Calculated properties

Q: What does EAM (force field) give for niobium metal (Nb) in Fddd?
A: The unit cell volume (8 atoms) is 146.5 Å³.

Q: What does SevenNet-l3i5 (machine-learned potential) give for SrCaAg4 in Cm?
A: The unit cell volume is 303.7 Å³ and the number of atoms in the cell is 12.

Task: estimate the r2SCAN+rVV10 result for silver monofluoride (AgF) in I4/mmm.
Answer: unit cell volume 120.1 Å³ and number of atoms in the cell 8

Task: estimate the MACE-MPA-0 (machine-learned potential) result for tetragonal BaTiO3 in P4mm.
Answer: unit cell volume 67.17 Å³ and number of formula units Z 1

Task: estimate the DFT (r2SCAN) result for Ta8W7Au6 in Fmmm.
Answer: unit cell volume (Z = 4) 1421 Å³

Q: What does DFT-PBEsol give for ZnPd$_{6}$Hf in P4/mmm?
A: The unit cell volume is 119.0 Å³ and the number of atoms in the cell is 8.

Task: estimate the DFT (r2SCAN) result for Nb4CrSi3 in I4/mcm.
Answer: unit cell volume (Z = 4) 481.2 Å³

Q: What does PBE+U give for TlRhEu in Pnma?
A: The unit cell volume (12 atoms) is 293.2 Å³.

Task: estimate the DFT (r2SCAN) result for Mo$_{2}$V$_{2}$H in P$\bar{4}$m2.
Answer: unit cell volume 60.35 Å³ and number of atoms in the cell 5

Task: estimate the PET-OMAD-S (machine-learned potential) result for SbGa2AlN4 in P3m1.
Answer: unit cell volume 100.3 Å³, number of formula units Z 1 and volume per atom 12.54 Å³

Task: estimate the DFT (r2SCAN) result for bismuth copper oxytelluride (BiCuOTe) in P4/nmm.
Answer: unit cell volume 156.3 Å³ and number of formula units Z 2

Q: What does r2SCAN+SOC give for Ga$_{3}$In$_{2}$As$_{2}$Sb$_{3}$ in R3m?
A: The unit cell volume (hexagonal axes) is 864.1 Å³ and the number of atoms in the cell is 30.

Q: What does DFT (r2SCAN) give for HfZnCu$_{2}$Se$_{4}$ in I$\bar{4}$2m?
A: The unit cell volume is 366.8 Å³ and the number of atoms in the cell is 16.

Q: What does r2SCAN+U give for IrNiLa$_{2}$O$_{6}$ in P$\bar{1}$?
A: The unit cell volume is 123.3 Å³ and the number of atoms in the cell is 10.

Q: What does SOGGA11 give for ZnPdPt$_{2}$Mg$_{4}$ in R$\bar{3}$m?
A: The unit cell volume (hexagonal axes) is 395.4 Å³, the number of formula units Z is 3 and the volume per atom is 16.48 Å³.

Task: estimate the DFT (r2SCAN) result for SrPdTeO6 in P312.
Answer: unit cell volume (Z = 1) 126.7 Å³

Task: estimate the GFN1-xTB (tight binding) result for wurtzite boron arsenide in P6$_{3}$mc.
Answer: unit cell volume 52.26 Å³ and number of atoms in the cell 4

Q: What does r2SCAN+rVV10 give for PtAl4Si in P4/mmm?
A: The unit cell volume (6 atoms) is 103.6 Å³.

Q: What does PET-MAD-S 1.6 (machine-learned potential) give for Ca2PtZn in Amm2?
A: The unit cell volume is 194.7 Å³ and the number of formula units Z is 2.

Task: estimate the r2SCAN+rVV10 result for Pb$_{2}$K$_{2}$Te$_{2}$S in C2/m.
Answer: unit cell volume (14 atoms) 515.6 Å³

Task: estimate the SevenNet-0 (machine-learned potential) result for NiCo$_{2}$VSi$_{5}$ in Imm2.
Answer: unit cell volume 234.9 Å³ and number of atoms in the cell 18

Task: estimate the DFT (r2SCAN) result for wurtzite silver(I) iodide.
Answer: unit cell volume (Z = 2) 143.6 Å³

Q: What does MACE-MPA-0 (machine-learned potential) give for FeAl$_{2}$V in Fmmm?
A: The unit cell volume (Z = 4) is 212.1 Å³.

Task: estimate the DFT (r2SCAN) result for ZnMgC in F$\bar{4}$3m.
Answer: unit cell volume (12 atoms) 144.7 Å³ and volume per atom 12.06 Å³